{"formula": "hafnium nickel palladium arsenide (Hf3NiPd3As4)", "sg": "Pm, monoclinic", "xc": "r2SCAN", "energy above hull [meV/atom]": 13, "cohesive energy [eV/atom]": 5.14, "states at Fermi level [per eV per atom]": 0.10, "unenhanced Sommerfeld coefficient [mJ/(mol K²)]": 2.6, "density [g/cm³]": 10.53, "formation energy with spin-orbit coupling [eV/atom]": -0.821}
{"formula": "NaCa2RuO6", "sg": "P21/c", "xc": "r2SCAN", "energy above hull [meV/atom]": 57, "cohesive energy [eV/atom]": 4.86, "states at Fermi level [per eV per atom]": 0.33, "unenhanced Sommerfeld coefficient [mJ/(mol K²)]": 7.7, "density [g/cm³]": 4.07}
{"formula": "niobium cobalt silicide (Nb3Co2Si)", "sg": "Fd-3m, cubic", "xc": "r2SCAN", "isochoric heat capacity (50 K) [J/(mol K)]": 28.8, "isochoric heat capacity (100 K) [J/(mol K)]": 79.2, "isochoric heat capacity (200 K) [J/(mol K)]": 123.0, "isochoric heat capacity (298 K) [J/(mol K)]": 136.2, "isochoric heat capacity (600 K) [J/(mol K)]": 146.4, "isochoric heat capacity (1000 K) [J/(mol K)]": 148.2}
{"formula": "CsYSc4Zr2N8", "sg": "R-3m, rhombohedral", "xc": "r²SCAN, harmonic", "zero-point energy by r2SCAN [meV per atom]": 63.2, "vibrational entropy at 298 K by r2SCAN [J/(mol K)]": 304}